{"formula": "Al1 Sn3 Sr2", "sg": "Cm", "xc": "r2SCAN", "spectral reflectance R(λ) at 450 nm [%]": 57, "spectral reflectance R(λ) at 550 nm [%]": 53, "spectral reflectance R(λ) at 633 nm [%]": 52, "spectral reflectance R(λ) at 650 nm [%]": 52}
{"formula": "V4MoMn", "sg": "P4/mmm", "xc": "r2SCAN", "spectral reflectance R(λ) at 450 nm [%]": 54, "spectral reflectance R(λ) at 550 nm [%]": 60, "spectral reflectance R(λ) at 633 nm [%]": 61, "spectral reflectance R(λ) at 650 nm [%]": 60}
{"formula": "As2 Nb1 Ni9", "sg": "P4/mmm", "xc": "r2SCAN", "spectral reflectance R(λ) at 450 nm [%]": 57, "spectral reflectance R(λ) at 550 nm [%]": 58, "spectral reflectance R(λ) at 633 nm [%]": 60, "spectral reflectance R(λ) at 650 nm [%]": 61}
{"formula": "Mn1 Sb2 Sc6", "sg": "P6̄2m", "xc": "r2SCAN", "spectral reflectance R(λ) at 450 nm [%]": 35, "spectral reflectance R(λ) at 550 nm [%]": 41, "spectral reflectance R(λ) at 633 nm [%]": 46, "spectral reflectance R(λ) at 650 nm [%]": 46}